r2SCAN+rVV10 run on C₁₂H₁₉Cl₃O₃Si₂ (#2) finished: energy above hull (E_hull) = 258 meV atom⁻¹, cohesive energy E_c = 4.45 eV/atom, density = 1.53 g/cm^3
r2SCAN+rVV10 run on C34H32N2S2 (P-1) finished: energy above hull (E_hull) = 207 meV atom⁻¹, cohesive energy E_c = 5.00 eV/atom, density = 1.34 g/cm^3
r2SCAN+rVV10 run on Ag₂MgSnTe₄ (#121) finished: energy above hull (E_hull) = 42 meV atom⁻¹, cohesive energy E_c = 3.04 eV/atom, density = 5.46 g/cm^3, formation energy per atom including spin-orbit coupling = -0.334 eV/atom
r²SCAN run on Cu3Zn(P2O7)2 (P21/c) finished: energy above hull (E_hull) = 52 meV atom⁻¹, cohesive energy E_c = 4.88 eV/atom, density = 4.10 g/cm^3
r²SCAN run on ordered AgIn₀.₅Ga₀.₅O₂ (#164) finished: energy above hull (E_hull) = 49 meV atom⁻¹, cohesive energy E_c = 4.08 eV/atom, density = 7.23 g/cm^3
r²SCAN run on CuSn(BO₃)₂ (#2) finished: energy above hull (E_hull) = 47 meV atom⁻¹, cohesive energy E_c = 5.64 eV/atom, density = 5.15 g/cm^3, formation energy per atom including spin-orbit coupling = -1.975 eV/atom
r²SCAN run on Na9CeSi4S12 (C2) finished: energy above hull (E_hull) = 0.0 meV atom⁻¹, cohesive energy E_c = 3.95 eV/atom, density = 2.47 g/cm^3
r2SCAN+rVV10 run on GaTaOBr₄ (#5) finished: energy above hull (E_hull) = 58 meV atom⁻¹, cohesive energy E_c = 4.21 eV/atom, density = 5.39 g/cm^3, formation energy per atom including spin-orbit coupling = -1.326 eV/atom
r2SCAN+rVV10 run on Rb₂TbHoTe₄ (#10) (remark: 4f levels left out) finished: energy above hull (E_hull) = 0.0 meV atom⁻¹, density = 5.70 g/cm^3, formation energy per atom including spin-orbit coupling = -1.635 eV/atom
r2SCAN+rVV10 run on BiIrCl₆ (#5) finished: energy above hull (E_hull) = 40 meV atom⁻¹, cohesive energy E_c = 3.21 eV/atom, density = 4.80 g/cm^3, formation energy per atom including spin-orbit coupling = -0.917 eV/atom
r2SCAN+rVV10 run on Ni-MOF-74 (C₈H₂Ni₂O₆) finished: energy above hull (E_hull) = 270 meV atom⁻¹, cohesive energy E_c = 5.76 eV/atom, density = 1.22 g/cm^3
r²SCAN run on cubic SnWO₄ finished: energy above hull (E_hull) = 28 meV atom⁻¹, cohesive energy E_c = 5.76 eV/atom, density = 6.10 g/cm^3, formation energy per atom including spin-orbit coupling = -1.983 eV/atom [observed: SnWO4 (phase not stated): formation enthalpy = -1163 kJ/mol (298 K)]
r²SCAN run on AsIO₅ (#9) finished: energy above hull (E_hull) = 49 meV atom⁻¹, cohesive energy E_c = 3.28 eV/atom, density = 4.40 g/cm^3, formation energy per atom including spin-orbit coupling = -0.656 eV/atom
r²SCAN run on CdSnP₁₄ (#62) finished: energy above hull (E_hull) = 0.0 meV atom⁻¹, cohesive energy E_c = 3.31 eV/atom, density = 3.06 g/cm^3, formation energy per atom including spin-orbit coupling = -0.079 eV/atom
r2SCAN+rVV10 run on RbTaCl6 (R-3m) finished: energy above hull (E_hull) = 18 meV atom⁻¹, cohesive energy E_c = 4.01 eV/atom, density = 3.58 g/cm^3, formation energy per atom including spin-orbit coupling = -1.874 eV/atom [observed: RbTaCl6 (phase not stated): formation enthalpy = -1363.9 kJ/mol, or -1.767 eV/atom (single crystal, 298 K)]
r²SCAN run on LaGaZrO₅ (#15) finished: energy above hull (E_hull) = 33 meV atom⁻¹, cohesive energy E_c = 6.57 eV/atom, density = 5.63 g/cm^3